DFT results

Crystal & Space group & Functional & Result \\
\hline
Sc6Ni5Ga & Cmmm & r2SCAN & unscreened Drude plasma energy 5.08 eV; lowest bare plasma energy over all polarisations 4.77 eV; lowest-energy plasmon 13.72 eV; solar-weighted absorptance of an optically thick sample 42 %; VLT (10 nm film) 45 %; width of the photon-energy range with hyperbolic dispersion 0.00 eV \\
Al4Ag4Y3 & #71 & r2SCAN & unscreened Drude plasma energy 4.03 eV; lowest bare plasma energy over all polarisations 2.52 eV; lowest-energy plasmon 12.38 eV; Q_LSP (−ε′/ε″) at 633 nm 0.45; solar-weighted absorptance of an optically thick sample 41 %; VLT (10 nm film) 42 % \\
Ag4Zn2Ga & Cmmm & r2SCAN & unscreened Drude plasma energy 6.44 eV; lowest bare plasma energy over all polarisations 5.27 eV; lowest-energy plasmon 9.69 eV; Q_LSP (−ε′/ε″) at 633 nm 0.34; solar-weighted absorptance of an optically thick sample 28 %; VLT (10 nm film) 21 % \\
Pt2Ni2V & #12 & r2SCAN & unscreened Drude plasma energy 3.71 eV; lowest bare plasma energy over all polarisations 3.30 eV; lowest-energy plasmon 23.68 eV; Q_LSP (−ε′/ε″) at 633 nm 0.23; solar-weighted absorptance of an optically thick sample 32 %; VLT (10 nm film) 10 % \\